According to r²SCAN, orthorhombic BaNb2O6 [Pbam] has a mean Ba on-site force constant of 91 N/m, a mean Nb on-site force constant of 483 N/m and a mean O on-site force constant of 204 N/m.
According to r²SCAN, CaS2 [Pa-3] has a theoretical density of 2.37 g/cm³ and a cohesive energy of 4.20 eV atom⁻¹.
According to LDA, orthorhombic BaLuYSn2Se [Pmmn] has a G of 33 GPa and a tensile modulus of 85 GPa.
At the HSE06 level, monoclinic KVO2(SeO4)·H2O [P21/c] shows a calculated minimum direct energy gap of 4.55 eV and a calculated E_g (with SOC) of 4.49 eV.
At the r2SCAN+rVV10 with HSE06 band edges level, a vacancy on the Sn sublattice in monoclinic Ba3SnP3 [P21/c] (in the growth that favours it most) (remark: further charges may be stable) shows a defect formation energy of the +2 charge state for E_F at the valence band edge of 0.53 eV, a defect formation energy of the 0 charge state for E_F at the valence band edge of 1.86 eV, a defect formation energy of the -2 charge state for E_F at the valence band edge of 3.54 eV, a defect formation energy of the -3 charge state for E_F at the valence band edge of 4.26 eV and a defect formation energy of the -4 charge state for E_F at the valence band edge of 5.14 eV.
According to r2SCAN + spin-orbit coupling, n-type conduction in hexagonal KSr(CO3)F [P-6m2] has a S at carrier concentration 1e+18 cm⁻³ and T = 300 K of -431 uV/K, a S at carrier concentration 1e+19 cm⁻³ and T = 300 K of -239 uV/K and a S at carrier concentration 1e+20 cm⁻³ and T = 300 K of -83 uV/K.
At the r²SCAN level, triclinic RbY(SeO3)Cl2(001) [P-1] (top layer Rb, then Cl, Cl, Se, O and O, from the bulk band edges) shows a conduction band minimum below the vacuum level of 1.69 eV.
At the r²SCAN level, orthorhombic Tl3VSe4 [Pnma] shows a formation energy per atom of -0.65 eV atom⁻¹.
At the MACE-MPA-0 (machine-learned potential) level, InAl4As4Sb [I-4m2] (+0.8% biaxial strain in the (001) plane) shows a cell volume per atom of 25.9 A^3/atom.
At the r2SCAN+rVV10 level, monoclinic Hg2GaCl [P21/m] shows an average Bader volume per Hg atom of 26.5 Å³, an average Bader volume per Ga atom of 20.1 Å³ and an average Bader volume per Cl atom of 27.4 Å³.
According to r²SCAN, tetragonal La2Rh3PtSn4 [P-4m2] has a reflectance at a wavelength of 450 nm of 40 %, a reflectance at a wavelength of 550 nm of 48 %, a reflectance at a wavelength of 633 nm of 46 % and a reflectance at a wavelength of 650 nm of 46 %.
According to r2SCAN+rVV10, hexagonal BaO [P63/m] has a minimum Ba–O interatomic distance of 2.56 Å.
According to r²SCAN, LaCoGe [Pnma] has a calculated band gap E_g of 0.00 eV.
At the HSE06 level, rhombohedral KMg4Sb3 [R-3m] (+3% biaxial strain in the (0001) plane, other dimensions held) shows a minimum optical phonon frequency ω_min at the Γ point (imaginary modes negative) of 46.26 1/cm.
According to r2SCAN+U, monoclinic KNiAl2(PO4)3·2H2O [C2/c] has a magnetisation μ_0M of 0.085 T.
According to r2SCAN+rVV10, monoclinic Pb2HgO2I2 [C2/m] has an average electron effective mass of 0.48 m_0.
According to r²SCAN, monoclinic Ba2CrPaS6 [P21/c] has a B/G of 2.29, a compressional wave velocity of 4.74 km/s, a shear-wave speed c_s of 2.49 km/s, a mean sound velocity v_m of 2.78 km/s, a T_Debye of 285 K and a κ_min of 0.64 W m⁻¹ K⁻¹.
According to r²SCAN, Ca3Ag2In [P4/mmm] has an In-site V_zz of -11.5 ×10²¹ V/m², an asymmetry parameter of the electric field gradient at In of 0.00, a size of the In NMR quadrupolar coupling C_Q of 214 MHz and a highest-frequency In NQR line of 35.6 MHz.
At the r2SCAN+rVV10 with HSE06 band edges level, N on Se's site in Sb4Se3S3 [Pmc21] (site 2a at 0 0.05 0.69) (remark: further charges may be stable) shows a (3+/-) CTL above the VBM of 0.23 eV and a (3+/-) CTL below the CBM of 1.26 eV.
At the r²SCAN level, hexagonal CaPt2Au3 [P6/mmm] shows a reflectance at a wavelength of 450 nm of 49 %, a reflectance at a wavelength of 550 nm of 54 %, a reflectance at a wavelength of 633 nm of 56 % and a reflectance at a wavelength of 650 nm of 57 %.
At the HSE06 level, orthorhombic SnGeTe2(100) [Pnma] (top layer 2 Te, then Sn, from the bulk band edges) shows a surface IP of 4.72 eV.
At the HSE06 + spin-orbit coupling level, electrons in CsBe2(BO3)F2 [R32] shows a S at carrier concentration 1e+18 cm⁻³ and T = 900 K of -549 uV/K, a S at carrier concentration 1e+19 cm⁻³ and T = 900 K of -352 uV/K and a S at carrier concentration 1e+20 cm⁻³ and T = 900 K of -168 uV/K.
At the r2SCAN+SOC level, monoclinic BaCaAg2AsP [C2/m] (remark: doubtful: it includes the strain energy of another functional's geometry) shows a formation energy per atom of -0.89 eV atom⁻¹.
According to HSE06, Pb on In's site in amorphous InGaZnO4 (mean over sites) (remark: this method missed its lab check; a learned potential made the glass) has an ε_vert(0→+1) − E_VBM of 0.81 eV, an energy separation from the vertical 0 → +1 level up to the conduction band edge of 1.88 eV, an ε_vert(-1→0) − E_VBM of 0.65 eV and an energy separation from the vertical -1 → 0 level up to the conduction band edge of 2.04 eV.